Calculated properties

According to r²SCAN, Gd3Ni6Al2 [Im-3m] has a hull distance of 0.0 meV/atom, a crystal binding energy relative to isolated atoms of 4.77 eV atom⁻¹, a total DOS at the Fermi energy of 0.38 per eV per atom, a band-structure Sommerfeld coefficient γ_band of 9.7 mJ/(mol K²) and a density of 8.23 g cm⁻³.